Calculated properties

SnSe2 in I-42d, #122
functional: DFT (PBEsol)
volume of the unit cell: 361.7 Å³
number of atoms in the cell: 12

TiCu2P in I41/amd
functional: r2SCAN meta-GGA
volume of the unit cell: 406.7 Å³
number of atoms in the cell: 32

LiYS2 in I41/amd, #141
functional: HSE06 hybrid DFT
volume of the unit cell: 327.4 Å³
number of atoms in the cell: 16
volume per atom: 20.46 Å³

In8Se3 in R-3m, #166
functional: rev-vdW-DF2
volume of the unit cell (hexagonal axes, Z = 3): 894.0 Å³

CuGaTeS in I212121
functional: r2SCAN+rVV10
volume of the unit cell (Z = 4): 359.2 Å³

GeBr4 in P21/c, #14
functional: rev-vdW-DF2
volume of the unit cell (20 atoms): 685.6 Å³

Cd4HgZnS6 in P3m1, #156
functional: MACE-MPA-0 (machine-learned potential)
volume of the unit cell (12 atoms): 304.8 Å³

Mo2Ti2CN3 in P3m1, #156
functional: DFT (PBE)
volume of the unit cell (8 atoms): 80.96 Å³

Ta2O5 in Cmmm, #65
functional: PET-OMAD-S (machine-learned potential)
volume of the unit cell: 192.9 Å³
number of formula units Z: 2
volume per atom: 13.78 Å³

Zn6SiO8 in I-42m, #121
functional: HSE06 hybrid DFT
volume of the unit cell (30 atoms): 362.7 Å³
volume per atom: 12.09 Å³

RbInH2 in Cmcm, #63
functional: r2SCAN meta-GGA
volume of the unit cell: 381.0 Å³
number of atoms in the cell: 16

Rb2K2SnBi2 in R-3m
functional: DFT (PBEsol)
volume of the unit cell (hexagonal axes, 21 atoms): 1033 Å³
volume per atom: 49.20 Å³